Simulation summary

Crystal; Symmetry; Case; Functional; Remark; Result
juangodoyite Na2Cu(CO3)2; P21/c; -; r2SCAN + spin-orbit coupling; -; spin contribution to the magnetization 0.09 T
La3InTe2; Immm; -; r2SCAN+rVV10; -; "⟨q_Bader⟩(La) 1.47 e; ⟨q_Bader⟩(In) -1.62 e; ⟨q_Bader⟩(Te) -1.40 e"
melt-quenched amorphous Zr0.5Ti0.4Ba0.1O1.9; -; -; r2SCAN+rVV10; a learned potential made the glass; "mean Born effective charge (BEC) on barium atoms 2.93 e; mean Born effective charge (BEC) on oxygen atoms -2.54 e; mean Born effective charge (BEC) on titanium atoms 4.82 e; mean Born effective charge (BEC) on zirconium atoms 5.22 e"
Sn5Al4Li9; P-3m1; -; r²SCAN; elastically unstable; volumetric mass density 3.65 g/cc
Zn2Sr2O2SeS; P3m1; point defect Li_Zn, crystallographic site 1c: x/a = 2/3, y/b = 1/3, z/c = 0.26; r2SCAN with HSE06 band edges; further charges may be stable; "acceptor ionization energy (0/-1) 0.40 eV; charge-state transition level (0/-1) under the CBM 2.70 eV"
Sn3NiMg; Cmmm; -; r²SCAN; -; "average Bader volume of Mg 9.2 Å³; average Bader volume of Ni 18.4 Å³; average Bader volume of Sn 29.4 Å³"
AlInCu2Te4; I-42m; mobile holes (h⁺); r2SCAN + spin-orbit coupling; The undoped crystal's own electrons and holes change the coefficient by 10 μV/K or more up to 10¹⁸ per cm³ at 600 K and up to 10¹⁹ at 900 K, and the second set's often at heavier doping and lower temperature too. Those values, of which some even have their sign reversed, hang on the gap, and on giving electrons and holes the same relaxation time. r2SCAN usually makes a gap too narrow. HSE06 gives these bands a gap of 1.00 eV; (PF/τ)_max (600 K, abs(S) ≥ 100 μV/K) 18 ×10¹⁰ W/(m K² s)
Tm3NdS6; P21/m; -; r²SCAN; -; "average electronic contribution to the dielectric constant 6.30; ⟨ε_static⟩ 15.5; average polar optical phonon energy ħω_po 37 meV; average phonon energy ⟨ħω⟩ 23 meV"